Computed values

Sc₃Pt₂Zn₉ (Immm) by r²SCAN → permittivity at 633 nm (ε1) -7.8, permittivity at 633 nm (ε2) 17